Computed values

* Ni2V2O7 (space group P21/c): r2SCAN+U (remark: the magnetic order is undecided) total spin moment 0.00 μB/formula unit
* MgTeO4 (space group #14): r2SCAN total spin moment 0.00 μB/formula unit